Calculated properties

| Formula | Space group | Method | Result |
|---|---|---|---|
| CoNi2Rh | #40 | r²SCAN | energy above hull 2 meV/atom; cohesive energy 4.88 eV/atom; states at Fermi level 0.94 per eV per atom; unenhanced Sommerfeld coefficient 8.84 mJ/(mol K²); density 10.03 g/cm³ |
| lithium iron(III) diphosphate (LiFeP2O7) | #4 | r²SCAN+U | isochoric heat capacity (50 K) 20 J/(mol K); isochoric heat capacity (100 K) 63 J/(mol K); isochoric heat capacity (200 K) 133 J/(mol K); isochoric heat capacity (298 K) 176 J/(mol K); isochoric heat capacity (600 K) 235 J/(mol K); isochoric heat capacity (1000 K) 258 J/(mol K) |